First-principles data

[r2SCAN meta-GGA] orthorhombic Mg4NiRh (space group Cmmm), biaxial ε_∥ = -3%, (010) plane: minimum optical phonon frequency ω_min at the Γ point (imaginary modes negative) = 138.2 cm⁻¹
[r2SCAN meta-GGA] orthorhombic TlCuHfSe3 (space group Cmcm) (remark: without LO-TO splitting): highest optical phonon frequency at Γ = 213 cm⁻¹
[r2SCAN with HSE06 band edges] LN-type zinc metatitanate, antisite Ti on the Zn sublattice (remark: further charges may be stable): unpaired-spin count for q = +2 = 0.00, unpaired-spin count for q = +1 = 1
[SevenNet-l3i5 (machine-learned potential)] rhombohedral Sb3As (space group R-3m): formation energy per atom = 0.01 eV per atom